Calculated properties

Task: estimate the HSEsol result for Ca5Ag12ZnTe12 [P-31m].
Answer: magnetic moment 0.00 μB/formula unit

Task: estimate the r2SCAN+rVV10 result for spinel Li2ZnCl4.
Answer: total spin moment 0.00 μB per formula unit

Q: What does r²SCAN give for CoAg4Cu5 [P3m1] (remark: another spin order may be lower)?
A: The total spin moment is 1.90 μB per formula unit.

Task: estimate the PBEsol result for NaBa2TcH6 [No. 225].
Answer: net magnetic moment per formula unit 0.00 μB

Task: estimate the PBEsol result for WMn2GaB4 [No. 47] (remark: another spin order may be lower).
Answer: net magnetic moment 2.30 μB per formula unit

Q: What does r²SCAN give for Li7O2N [No. 194]?
A: The total spin moment is 0.00 μB/formula unit.

Task: estimate the r2SCAN+U+rVV10 result for CuSiO3 [No. 51].
Answer: net magnetic moment 0.00 μB per formula unit

Task: estimate the r2SCAN+rVV10 result for Ba4Ti3SnO12 [R3m].
Answer: magnetic moment per formula unit 0.00 μB

Q: What does r²SCAN give for HoMgRuH6 [No. 216] (remark: 4f moments left out)?
A: The total spin moment is 0.00 μB/formula unit.

Task: estimate the r²SCAN result for double perovskite Sr2ZnIrO6 [No. 14].
Answer: total spin moment 0.00 μB/formula unit

Q: What does r2SCAN+rVV10 give for K2In2Al3F13 [No. 2]?
A: The magnetic moment is 0.00 μB/formula unit.

Q: What does r²SCAN give for Sr2Zn2As3 [No. 12]?
A: The total spin moment per formula unit is 0.00 μB.

Task: estimate the r2SCANh result for CaMgBe4P4 [No. 164].
Answer: magnetic moment 0.00 μB/formula unit

Q: What does r²SCAN give for LaMoN3 [No. 15]?
A: The net magnetic moment per formula unit is 0.00 μB.

Q: What does r²SCAN give for Au3Ti6N4 [R3m] (remark: the magnetic order is undecided)?
A: The total spin moment is 0.00 μB/formula unit.

Q: What does MGGAC give for Fe3Ni2 [No. 123]?
A: The magnetic moment per formula unit is 9.89 μB.